Calculated properties

Q: What does HSE06 give for Cs2AgSb (cesium silver antimonide) in #63?
A: The unit cell volume (Z = 4) is 692.0 Å³.